Calculated properties

With SevenNet-l3i5 (machine-learned potential), we obtain for Ir₂CoAl₄ intermetallic (R3̄m, #166) a cell volume V (hexagonal axes, Z = 3) of 308.3 Å³ and a volume per atom of 14.68 Å³. With r²SCAN+rVV10, we obtain for In2AsP (P-4m2) a cell volume V of 107.1 Å³ and a number of formula units Z of 1. Calculations on TeF4 (P212121) with r²SCAN+rVV10 yield a cell volume V of 283.0 Å³ and a number of formula units Z of 4. Calculations on Ag6Au2Al (Immm) with r²SCAN+SOC yield a cell volume V (Z = 2) of 305.5 Å³. With PET-MAD-S 1.6 (machine-learned potential), we obtain for ordered Hf₀.₅Zr₀.₅Ga (I4̄m2, #119) a cell volume V of 301.4 Å³ and a number of atoms in the cell of 16. With WC, we obtain for the calcium silver silicide Ca₂AgSi (Fm3̄m, #225) a cell volume V (16 atoms) of 369.5 Å³. Calculations on the potassium thallium silver sulfide KTl₂Ag₃S₃ (P4/nmm, #129) with r²SCAN+rVV10 yield a cell volume V of 415.4 Å³, a number of atoms in the cell of 18 and a volume per atom of 23.08 Å³. Calculations on HfTa2Si2 (P4/mbm) with DFT (r2SCAN) yield a cell volume V of 162.2 Å³ and a number of formula units Z of 2. With DFT (r2SCAN), we obtain for CaAg2Au (Cmcm) a cell volume V (16 atoms) of 343.8 Å³. Calculations on MoH2F8 (P1) with r²SCAN+rVV10 yield a cell volume V (Z = 2) of 268.6 Å³. Calculations on the zirconium tin nitride ZrSnN₂ (R3m, #160) with DFT (r2SCAN) yield a cell volume V (hexagonal axes, 12 atoms) of 198.5 Å³ and a volume per atom of 16.54 Å³. With DFT (r2SCAN), we obtain for sodalite-type Ga₃Na₄Ge₃O₁₂Cl a cell volume V (Z = 2) of 757.2 Å³. With MS-PBEl, we obtain for TaMoZnPt intermetallic (Pmmm, #47) a cell volume V (Z = 1) of 61.21 Å³. With rMS-RPBEl, we obtain for the sodium lithium selenide NaLiSe (P4/nmm, #129) a cell volume V (6 atoms) of 125.9 Å³ and a volume per atom of 20.99 Å³. With DFT-PBEsol, we obtain for the gallium aluminum arsenide Ga₂AlAs₃ (Cc, #9) a cell volume V (Z = 4) of 546.4 Å³ and a volume per atom of 22.77 Å³. With N12, we obtain for ordered ZnZr₀.₅Ti₀.₅O₃ (R3, #146) a cell volume V (hexagonal axes, 30 atoms) of 323.2 Å³. With DFT (r2SCAN), we obtain for HgCd3O4 (Pmn21) a cell volume V (16 atoms) of 265.4 Å³. With DFT (r2SCAN), we obtain for LiInSi2O6 (C2/c) a cell volume V (Z = 4) of 450.8 Å³. With DFT (r2SCAN), we obtain for BaCo₄Pt₂ intermetallic (C2/m, #12) a cell volume V (Z = 8) of 983.9 Å³. With rVV10, we obtain for CSe2 (Cmce) a cell volume V of 333.3 Å³ and a number of formula units Z of 4. With r²SCAN+rVV10, we obtain for Mo₄Te₅S₃ (Cm, #8) a cell volume V of 564.4 Å³, a number of formula units Z of 2 and a volume per atom of 23.52 Å³. Calculations on Zr₂Ga intermetallic (I4/mmm, #139) with PET-OMAD-S (machine-learned potential) yield a cell volume V of 116.8 Å³ and a number of formula units Z of 2. Calculations on Pt2Ga2O7 (C2/m) with DFT (r2SCAN) yield a cell volume V (44 atoms) of 585.6 Å³ and a volume per atom of 13.31 Å³. Calculations on V₁₀NbW intermetallic (P2/m, #10) with PET-MAD-S 1.6 (machine-learned potential) yield a cell volume V (Z = 1) of 170.3 Å³. Calculations on InSCl (R3m) with rev-vdW-DF2 yield a cell volume V (hexagonal axes) of 249.1 Å³, a number of atoms in the cell of 9 and a volume per atom of 27.68 Å³. Calculations on AlBNP (Cm) with PET-OMat-S (machine-learned potential) yield a cell volume V (Z = 4) of 191.6 Å³ and a volume per atom of 11.97 Å³. With r²SCAN+rVV10, we obtain for the magnesium tin antimonide MgSn₂Sb₂ (Cmc2₁, #36) a cell volume V (20 atoms) of 569.4 Å³ and a volume per atom of 28.47 Å³. With DFT (r2SCAN), we obtain for the calcium boride CaB₄ (Pnma, #62) a cell volume V of 196.8 Å³ and a number of atoms in the cell of 20. Calculations on CsAlTe2 (I-4m2) with DFT-PBE yield a cell volume V (Z = 2) of 301.4 Å³. Calculations on PdAu₇ intermetallic (Fm3̄m, #225) with DFT (r2SCAN) yield a cell volume V of 549.4 Å³ and a number of atoms in the cell of 32. Calculations on LaB₂N₃ (P2₁, #4) with DFT (r2SCAN) yield a cell volume V (Z = 2) of 148.2 Å³. With rev-vdW-DF2, we obtain for the bismuth bromide BiBr (C2/m, #12) a cell volume V (16 atoms) of 562.4 Å³.